Calculated properties

Within GGA-PBEsol, InAl2GaAsBi3 (Pm) (at 2 GPa) is found to have an atomic volume of 29.6 Å³ per atom.
Li on Sr's site in β-Sr2SiO4 (P21/c) (site 4e at 0.31 0.16 0.08) was studied in DD-RSH-CAM (remark: further charges may be stable), where its ε(0/+1) − Ev equals 2.01 eV, its Ec − ε(0/+1) equals 6.27 eV, its ε(−1/0) − Ev equals 2.25 eV and its Ec − ε(−1/0) equals 6.03 eV.
Cu2 O3 Sr1 (Pmmn) was studied in HSE03, where its density of states N(E) averaged over approximately EF ± 0.4 eV equals 0.249 states/eV per atom.
WB2 on β-Ga2O3(-201) was studied in r²SCAN, where its interface energy per unit area equals 1.15 J/m2.
Ni3 O16 P4 Ti1 (Pm) was studied in HSE06, where its calculated energy gap equals 0.67 eV.
a tetragonal TlS(100) slab (I4/mcm) (7.7 Å thick film) was studied in SevenNet-l3i5 (machine-learned potential), where its γ_surf equals 0.11 J/m2.
A neutral scandium vacancy defect (v_Sc) (next to 3 Si and 3 Te) in Sc8 Se1 Si3 Te4 (R-3m) (32 atoms per supercell) was studied in HISS, where its density of states N(E) averaged over approximately EF ± 0.4 eV equals 0.213 states/eV per atom.
Within r²SCAN, Al4 Eu1 S7 (Pmn2₁) is found to have a europium site moment of 6.91 μ_B.
Within r²SCAN+U, Ca3 Fe2 O6 (I4/mmm) is found to have a bulk modulus of 133 GPa.
Ag2 Cs1 F6 Rh1 (R-3) (uniaxial [11-20] strain of +1.6%) was studied in r²SCAN, where its lattice parameter c equals 14.89 Å, its crystal density equals 5.313 g/cc, its ⟨dNN⟩ equals 2.154 Å, its minimum first-shell distance around Ag equals 2.331 Å, its longest Ag–X distance (X = first-shell neighbor) equals 2.631 Å and its average transverse strain equals -0.738 %.
Bi3 O1 Te3 (P6₃/m) was studied in r²SCAN+rVV10, where its O quadrupolar coupling constant CQ (absolute value) equals 5.76 MHz, its highest ν_NQR(O) equals 1.73 MHz, its EFG tensor eigenvalue Vzz for Te equals -16.6 ×10²¹ V/m² and its η of the EFG at Te equals 0.75.
Within SG4, C1 Ga1 Zr2 (R3m) is found to have a density of states N(E) averaged over approximately EF ± 0.4 eV of 0.464 states/eV per atom.
Within r²SCAN+rVV10, Ac1 Pu2 Rb3 Te6 (C2/m) is found to have a Pu–Te nearest-neighbor distance of 3.17 Å, an Ac–Te nearest-neighbor distance of 3.32 Å and a Rb–Te nearest-neighbor distance of 3.59 Å.
Within r²SCAN, Sr2CaCu2 (P4/mbm) is found to have a DOS at the Fermi level of 0.62 per eV per atom.
Within r²SCAN+U and HSE06, BaFe2O4 (Cmc21) is found to have a C11 of 101 GPa, a C12 of 50.9 GPa, a C13 of 38.6 GPa, a C22 of 140 GPa, a C23 of 70.3 GPa and a C33 of 119 GPa.
Within DD-RSH-CAM, a nitrogen vacancy defect (v_N) in Hf2 N2 S1 (Immm) is found to have an ε(+2/+3) − Ev of 1.17 eV, an Ec − ε(+2/+3) of 2.35 eV, an ε(+1/+2) − Ev of 1.48 eV, an Ec − ε(+1/+2) of 2.05 eV, an ε(0/+1) − Ev of 3.06 eV and an Ec − ε(0/+1) of 0.47 eV.
Within HSE06, hydrogen in an interstitial position (Hᵢ) in Al2 Cu3 Ga1 Se6 (C2) is found to have an ε(−1/+1) − Ev of 0.95 eV and an Ec − ε(−1/+1) of 0.96 eV.
A magnesium vacancy defect (v_Mg) in sodalite-type Mg₄P₆N₁₂S was studied in r²SCAN with HSE06 band edges, where its E_ZPL (electron capture, initial charge -1) equals 3.79 eV, its lattice relaxation energy for electron capture by the -1 charge state equals 0.75 eV, its average phonon energy for electron capture in charge state -1 equals 55 meV, its lower bound to the Huang-Rhys S factor for electron capture at a centre in charge state -1 equals 13.5, its classical energy barrier to non-radiative electron capture by the defect in charge state -1 equals 3.10 eV and its luminescence peak if a centre of charge -1 captures an electron radiatively equals 3.04 eV.
P-type carriers in Ag1 In1 Te2 (I-42d) was studied in HSE06+SOC, where its Seebeck coefficient α for a doping density of 1e+18/cm³ at 900 K equals 540 uV/K, its Seebeck coefficient α for a doping density of 1e+19/cm³ at 900 K equals 403 uV/K, its Seebeck coefficient α for a doping density of 1e+20/cm³ at 900 K equals 217 uV/K and its Seebeck coefficient α for a doping density of 1e+21/cm³ at 900 K equals 82 uV/K.
Within r²SCAN, Mo1 N1 Ta1 (P4/nmm) (remark: metallic, and in good metals electrons carry most of the heat) is found to have an electron thermal conductivity at room temperature via the Wiedemann–Franz relation (PBEsol including spin–orbit interaction) of 63 W/(m K), a K/μ of 1.77, a longitudinal acoustic velocity of 6.59 km/s, a shear wave velocity of 3.75 km/s, an average sound velocity of 4.16 km/s, a Debye temperature TD of 537 K and a minimum lattice thermal conductivity of 1.5 W/(m K).
Au12 Mg3 Pd1 (P4/mmm) was studied in r²SCAN, where its total DOS at the Fermi energy calculated with SOC equals 0.29 per eV per atom.
An antimony dopant on a tin site (Sb_Sn) (site 2 of 2) in Ge5 Sn1 (P1) (site fraction 1/6) was studied in GGA-PBEsol, where its density of states N(E) averaged over approximately EF ± 0.4 eV equals 0.152 states/eV per atom.
mohite (Cu₂SnS₃) was studied in r²SCAN, where its vibrational free energy F_vib at T = 50 K equals 34 meV atom⁻¹, its vibrational free energy F_vib at T = 100 K equals 30 meV atom⁻¹, its vibrational free energy F_vib at T = 200 K equals 11 meV atom⁻¹, its vibrational free energy F_vib at T = 298 K equals -19 meV atom⁻¹, its vibrational free energy F_vib at T = 600 K equals -151 meV atom⁻¹ and its vibrational free energy F_vib at T = 1000 K equals -385 meV atom⁻¹.
Within r²SCAN, ScNi5 (P6/mmm) is found to have a nearest-neighbour Ni–Ni distance of 2.35 Å and a Sc–Ni nearest-neighbor distance of 2.71 Å.
Al1 Cd2 K1 Te4 (Pmn2₁) was studied in r²SCAN, where its atomic volume equals 37.0 Å³ per atom.
Pr2TiO5 (Pnma) was studied in r²SCAN+rVV10, where its atomic volume equals 15.1 Å³ per atom.
CaMoO3(SeO3) (P-1) was studied in r²SCAN shifted to the HSE06 gap, where its optical absorption edge at 1 μm⁻¹ (direct transitions only) equals 3.52 eV, its calculated absorption onset energy minus bandgap equals 0.10 eV, its optical absorption edge at 10 μm⁻¹ (direct transitions only) equals 4.25 eV, its optical absorption coefficient for vertical transitions at a wavelength of 589 nm equals 0.00 per μm and its ideal PCE at 0.5 μm absorber thickness (direct transitions only) equals 1.1 %.
Within HSE06, Li2SnN2 (P-3m1) is found to have a calculated lowest direct bandgap of 3.51 eV and a calculated band gap including spin-orbit coupling of 3.24 eV.
Within HSE06, TaNbAsN (Pmm2) is found to have a lowest zone-center optical phonon frequency (negative if imaginary) of 63.57 1/cm.
Within r²SCAN, Fe2 Mo1 V3 (P4/mmm) is found to have a V 3d partial density of states at the Fermi level per eV per V atom of 0.82, a Mo 4d partial density of states at the Fermi level per eV per Mo atom of 0.33 and a Fe 3d partial density of states at the Fermi level per eV per Fe atom of 0.45.
Within G0W0+BSE, C2 Ca1 O6 Sn1 (R-3) (+3% equibiaxial strain in (0001)) is found to have a binding energy of the first direct exciton of 1.047 eV, an energy of the first bright exciton of 5.307 eV and a n(589 nm) with excitonic effects of 1.915.
B4 Hf1 O8 (C2/c) was studied in HSE06, where its calculated energy gap equals 5.69 eV.